{"formula": "Tl2Co3AcF12", "sg": "No. 148", "xc": "r²SCAN+U", "main component Vzz of the EFG tensor at Tl [×10²¹ V/m²]": -8.68, "(Vxx − Vyy)/Vzz at the Tl site": 0.00, "main component Vzz of the EFG tensor at Co [×10²¹ V/m²]": 8.79, "(Vxx − Vyy)/Vzz at the Co site": 0.99, "unsigned quadrupole coupling constant (QCC) of Co [MHz]": 89.3, "highest zero-field quadrupole resonance frequency of the Co nuclei [MHz]": 17.1}
{"formula": "Pu2RuAg", "sg": "P4/mmm", "xc": "r2SCAN", "main component Vzz of the EFG tensor at Ru [×10²¹ V/m²]": 4.53, "(Vxx − Vyy)/Vzz at the Ru site": 0.00, "unsigned quadrupole coupling constant (QCC) of Ru [MHz]": 50.4, "highest zero-field quadrupole resonance frequency of the Ru nuclei [MHz]": 15.1, "main component Vzz of the EFG tensor at Ag [×10²¹ V/m²]": 4.47, "(Vxx − Vyy)/Vzz at the Ag site": 0.00}
{"formula": "ScMg2Pd2", "sg": "No. 12", "xc": "r2SCAN", "main component Vzz of the EFG tensor at Sc [×10²¹ V/m²]": 4.17, "(Vxx − Vyy)/Vzz at the Sc site": 0.10, "unsigned quadrupole coupling constant (QCC) of Sc [MHz]": 22.2, "highest zero-field quadrupole resonance frequency of the Sc nuclei [MHz]": 4.75, "main component Vzz of the EFG tensor at Mg [×10²¹ V/m²]": 0.37, "(Vxx − Vyy)/Vzz at the Mg site": 0.52}
{"formula": "Na2RaSnS4", "sg": "No. 121", "xc": "r²SCAN+rVV10", "main component Vzz of the EFG tensor at Na [×10²¹ V/m²]": 1.88, "(Vxx − Vyy)/Vzz at the Na site": 0.00, "unsigned quadrupole coupling constant (QCC) of Na [MHz]": 4.72, "highest zero-field quadrupole resonance frequency of the Na nuclei [MHz]": 2.36, "main component Vzz of the EFG tensor at Ra [×10²¹ V/m²]": -10.1, "(Vxx − Vyy)/Vzz at the Ra site": 0.00}
{"formula": "Ba4BiSbO8", "sg": "No. 65", "xc": "r2SCAN", "main component Vzz of the EFG tensor at Bi [×10²¹ V/m²]": -40.3, "(Vxx − Vyy)/Vzz at the Bi site": 0.00, "unsigned quadrupole coupling constant (QCC) of Bi [MHz]": 411, "highest zero-field quadrupole resonance frequency of the Bi nuclei [MHz]": 68.5, "main component Vzz of the EFG tensor at Sb [×10²¹ V/m²]": -0.73, "(Vxx − Vyy)/Vzz at the Sb site": 0.57}
{"formula": "Ba6RhAgAu2", "sg": "No. 146", "xc": "r2SCAN", "main component Vzz of the EFG tensor at Rh [×10²¹ V/m²]": -0.24, "(Vxx − Vyy)/Vzz at the Rh site": 0.00, "main component Vzz of the EFG tensor at Ag [×10²¹ V/m²]": -1.44, "(Vxx − Vyy)/Vzz at the Ag site": 0.00}
{"formula": "K3BiAs6Se12", "sg": "No. 147", "xc": "r²SCAN+rVV10", "main component Vzz of the EFG tensor at Bi [×10²¹ V/m²]": -1.28, "(Vxx − Vyy)/Vzz at the Bi site": 0.00, "unsigned quadrupole coupling constant (QCC) of Bi [MHz]": 13.1, "highest zero-field quadrupole resonance frequency of the Bi nuclei [MHz]": 2.18, "main component Vzz of the EFG tensor at As [×10²¹ V/m²]": -16.2, "(Vxx − Vyy)/Vzz at the As site": 0.20}
{"formula": "CsAgGeF6", "sg": "P312", "xc": "r2SCAN", "main component Vzz of the EFG tensor at Ge [×10²¹ V/m²]": 0.111, "(Vxx − Vyy)/Vzz at the Ge site": 0.00, "unsigned quadrupole coupling constant (QCC) of Ge [MHz]": 0.525, "highest zero-field quadrupole resonance frequency of the Ge nuclei [MHz]": 0.088, "main component Vzz of the EFG tensor at F [×10²¹ V/m²]": 12.8, "(Vxx − Vyy)/Vzz at the F site": 0.25}
{"formula": "NiPt2Te6", "sg": "No. 12", "xc": "r²SCAN+rVV10", "main component Vzz of the EFG tensor at Ni [×10²¹ V/m²]": -1.31, "(Vxx − Vyy)/Vzz at the Ni site": 0.61, "unsigned quadrupole coupling constant (QCC) of Ni [MHz]": 5.12, "highest zero-field quadrupole resonance frequency of the Ni nuclei [MHz]": 2.71}
{"formula": "Sc5Cu4Ga", "sg": "No. 123", "xc": "r2SCAN", "main component Vzz of the EFG tensor at Ga [×10²¹ V/m²]": -3.83, "(Vxx − Vyy)/Vzz at the Ga site": 0.00, "unsigned quadrupole coupling constant (QCC) of Ga [MHz]": 15.8, "highest zero-field quadrupole resonance frequency of the Ga nuclei [MHz]": 7.92}
{"formula": "LaNiZn", "sg": "No. 12", "xc": "r2SCAN", "main component Vzz of the EFG tensor at La [×10²¹ V/m²]": 5.98, "(Vxx − Vyy)/Vzz at the La site": 0.85, "unsigned quadrupole coupling constant (QCC) of La [MHz]": 29.8, "highest zero-field quadrupole resonance frequency of the La nuclei [MHz]": 5.89, "main component Vzz of the EFG tensor at Ni [×10²¹ V/m²]": 6.16, "(Vxx − Vyy)/Vzz at the Ni site": 0.51}
{"formula": "MnRu5", "sg": "No. 189", "xc": "r2SCAN", "main component Vzz of the EFG tensor at Mn [×10²¹ V/m²]": 0.78, "(Vxx − Vyy)/Vzz at the Mn site": 0.91, "unsigned quadrupole coupling constant (QCC) of Mn [MHz]": 6.24, "highest zero-field quadrupole resonance frequency of the Mn nuclei [MHz]": 1.68}
{"formula": "Zr2Nb", "sg": "No. 12", "xc": "r2SCAN", "main component Vzz of the EFG tensor at Nb [×10²¹ V/m²]": -2.19, "(Vxx − Vyy)/Vzz at the Nb site": 0.22, "unsigned quadrupole coupling constant (QCC) of Nb [MHz]": 17.0, "highest zero-field quadrupole resonance frequency of the Nb nuclei [MHz]": 2.82}
{"formula": "Sc3Co8Al", "sg": "No. 160", "xc": "r2SCAN", "main component Vzz of the EFG tensor at Al [×10²¹ V/m²]": -0.09, "(Vxx − Vyy)/Vzz at the Al site": 0.00, "unsigned quadrupole coupling constant (QCC) of Al [MHz]": 0.305, "highest zero-field quadrupole resonance frequency of the Al nuclei [MHz]": 0.092}
{"formula": "Ta2NbGe", "sg": "No. 63", "xc": "r2SCAN", "main component Vzz of the EFG tensor at Ta [×10²¹ V/m²]": -13.9, "(Vxx − Vyy)/Vzz at the Ta site": 0.39, "unsigned quadrupole coupling constant (QCC) of Ta [MHz]": 1063, "highest zero-field quadrupole resonance frequency of the Ta nuclei [MHz]": 224, "main component Vzz of the EFG tensor at Nb [×10²¹ V/m²]": -4.55, "(Vxx − Vyy)/Vzz at the Nb site": 0.01}
{"formula": "CaAg2SnSe4", "sg": "No. 23", "xc": "r²SCAN+rVV10", "main component Vzz of the EFG tensor at Ag [×10²¹ V/m²]": -14.3, "(Vxx − Vyy)/Vzz at the Ag site": 0.76, "main component Vzz of the EFG tensor at Ca [×10²¹ V/m²]": -2.22, "(Vxx − Vyy)/Vzz at the Ca site": 0.05, "unsigned quadrupole coupling constant (QCC) of Ca [MHz]": 2.19, "highest zero-field quadrupole resonance frequency of the Ca nuclei [MHz]": 0.470}
{"formula": "CaGaSb", "sg": "No. 62", "xc": "r²SCAN+rVV10", "main component Vzz of the EFG tensor at Ca [×10²¹ V/m²]": 0.79, "(Vxx − Vyy)/Vzz at the Ca site": 0.80, "unsigned quadrupole coupling constant (QCC) of Ca [MHz]": 0.781, "highest zero-field quadrupole resonance frequency of the Ca nuclei [MHz]": 0.156, "main component Vzz of the EFG tensor at Ga [×10²¹ V/m²]": -4.56, "(Vxx − Vyy)/Vzz at the Ga site": 0.42}
{"formula": "MnPd3Al4", "sg": "No. 123", "xc": "r2SCAN", "main component Vzz of the EFG tensor at Mn [×10²¹ V/m²]": 2.63, "(Vxx − Vyy)/Vzz at the Mn site": 0.00, "unsigned quadrupole coupling constant (QCC) of Mn [MHz]": 21.0, "highest zero-field quadrupole resonance frequency of the Mn nuclei [MHz]": 6.29}
{"formula": "NiOsF6", "sg": "No. 148", "xc": "r²SCAN+U", "main component Vzz of the EFG tensor at Ni [×10²¹ V/m²]": -2.07, "(Vxx − Vyy)/Vzz at the Ni site": 0.60, "unsigned quadrupole coupling constant (QCC) of Ni [MHz]": 8.10, "highest zero-field quadrupole resonance frequency of the Ni nuclei [MHz]": 4.29, "main component Vzz of the EFG tensor at F [×10²¹ V/m²]": 15.7, "(Vxx − Vyy)/Vzz at the F site": 0.06}
{"formula": "Hf2RuZn", "sg": "No. 123", "xc": "r2SCAN", "main component Vzz of the EFG tensor at Hf [×10²¹ V/m²]": -20.0, "(Vxx − Vyy)/Vzz at the Hf site": 0.79, "unsigned quadrupole coupling constant (QCC) of Hf [MHz]": 1626, "highest zero-field quadrupole resonance frequency of the Hf nuclei [MHz]": 325, "main component Vzz of the EFG tensor at Ru [×10²¹ V/m²]": 1.70, "(Vxx − Vyy)/Vzz at the Ru site": 0.00}
{"formula": "CdFe2AsO4", "sg": "C2/c", "xc": "r²SCAN+U", "main component Vzz of the EFG tensor at Cd [×10²¹ V/m²]": 8.54, "(Vxx − Vyy)/Vzz at the Cd site": 0.72, "main component Vzz of the EFG tensor at As [×10²¹ V/m²]": -32.4, "(Vxx − Vyy)/Vzz at the As site": 0.06, "unsigned quadrupole coupling constant (QCC) of As [MHz]": 243, "highest zero-field quadrupole resonance frequency of the As nuclei [MHz]": 122}
{"formula": "CuInHfS3", "sg": "P21/m", "xc": "r2SCAN", "main component Vzz of the EFG tensor at Cu [×10²¹ V/m²]": 1.59, "(Vxx − Vyy)/Vzz at the Cu site": 0.05, "unsigned quadrupole coupling constant (QCC) of Cu [MHz]": 8.47, "highest zero-field quadrupole resonance frequency of the Cu nuclei [MHz]": 4.23, "main component Vzz of the EFG tensor at In [×10²¹ V/m²]": 2.00, "(Vxx − Vyy)/Vzz at the In site": 0.69}
{"formula": "HfAl4C4", "sg": "P-3m1", "xc": "r2SCAN", "main component Vzz of the EFG tensor at Hf [×10²¹ V/m²]": 0.56, "(Vxx − Vyy)/Vzz at the Hf site": 0.00, "unsigned quadrupole coupling constant (QCC) of Hf [MHz]": 46.0, "highest zero-field quadrupole resonance frequency of the Hf nuclei [MHz]": 9.86}
{"formula": "LuAg5F8", "sg": "I-4", "xc": "r2SCAN", "main component Vzz of the EFG tensor at Lu [×10²¹ V/m²]": -2.58, "(Vxx − Vyy)/Vzz at the Lu site": 0.00, "unsigned quadrupole coupling constant (QCC) of Lu [MHz]": 218, "highest zero-field quadrupole resonance frequency of the Lu nuclei [MHz]": 46.7}
{"formula": "LaAl", "sg": "Cmcm", "xc": "r2SCAN", "main component Vzz of the EFG tensor at La [×10²¹ V/m²]": -12.6, "(Vxx − Vyy)/Vzz at the La site": 0.34, "unsigned quadrupole coupling constant (QCC) of La [MHz]": 62.5, "highest zero-field quadrupole resonance frequency of the La nuclei [MHz]": 13.2}
{"formula": "CoSi(BO3)2", "sg": "No. 148", "xc": "r²SCAN+U", "main component Vzz of the EFG tensor at Co [×10²¹ V/m²]": 9.66, "(Vxx − Vyy)/Vzz at the Co site": 0.00, "unsigned quadrupole coupling constant (QCC) of Co [MHz]": 98.1, "highest zero-field quadrupole resonance frequency of the Co nuclei [MHz]": 21.0, "main component Vzz of the EFG tensor at Si [×10²¹ V/m²]": -0.065, "(Vxx − Vyy)/Vzz at the Si site": 0.00}
{"formula": "Y2IrPdGa4", "sg": "No. 38", "xc": "r2SCAN", "main component Vzz of the EFG tensor at Pd [×10²¹ V/m²]": 6.06, "(Vxx − Vyy)/Vzz at the Pd site": 0.22, "unsigned quadrupole coupling constant (QCC) of Pd [MHz]": 96.7, "highest zero-field quadrupole resonance frequency of the Pd nuclei [MHz]": 28.7}
{"formula": "C7H15F6N2O2P", "sg": "No. 4", "xc": "r²SCAN+rVV10", "main component Vzz of the EFG tensor at P [×10²¹ V/m²]": 0.52, "(Vxx − Vyy)/Vzz at the P site": 0.66}
{"formula": "Pt9Zn2Sn", "sg": "No. 123", "xc": "r2SCAN", "main component Vzz of the EFG tensor at Zn [×10²¹ V/m²]": -0.07, "(Vxx − Vyy)/Vzz at the Zn site": 0.00, "unsigned quadrupole coupling constant (QCC) of Zn [MHz]": 0.215, "highest zero-field quadrupole resonance frequency of the Zn nuclei [MHz]": 0.064, "main component Vzz of the EFG tensor at Sn [×10²¹ V/m²]": 2.62, "(Vxx − Vyy)/Vzz at the Sn site": 0.00}
{"formula": "KMn5Br12", "sg": "No. 12", "xc": "r²SCAN+U+rVV10", "main component Vzz of the EFG tensor at K [×10²¹ V/m²]": 0.37, "(Vxx − Vyy)/Vzz at the K site": 0.06, "unsigned quadrupole coupling constant (QCC) of K [MHz]": 0.540, "highest zero-field quadrupole resonance frequency of the K nuclei [MHz]": 0.270}
{"formula": "Ni2RhGe", "sg": "No. 69", "xc": "r2SCAN", "main component Vzz of the EFG tensor at Rh [×10²¹ V/m²]": -5.49, "(Vxx − Vyy)/Vzz at the Rh site": 0.23, "main component Vzz of the EFG tensor at Ge [×10²¹ V/m²]": -3.51, "(Vxx − Vyy)/Vzz at the Ge site": 0.87, "unsigned quadrupole coupling constant (QCC) of Ge [MHz]": 16.7, "highest zero-field quadrupole resonance frequency of the Ge nuclei [MHz]": 2.60}
{"formula": "Zr5C4N", "sg": "No. 71", "xc": "r2SCAN", "main component Vzz of the EFG tensor at N [×10²¹ V/m²]": 0.65, "(Vxx − Vyy)/Vzz at the N site": 0.79, "unsigned quadrupole coupling constant (QCC) of N [MHz]": 0.320, "highest zero-field quadrupole resonance frequency of the N nuclei [MHz]": 0.303}